Task: estimate the r2SCAN+rVV10 result for TlNaB2Cl8 (space group R-3).
Answer: DOS effective mass md* of the conduction band 4.0 m0, effective DOS Nc (T = 300 K) 2e+20 per cm³, energy separation between the two lowest conduction bands 0.13 eV, hole effective mass mh* 6.1 m0, valence band DOS mass 14 m0 and effective valence band density of states (300 K) 1.3e+21 per cm³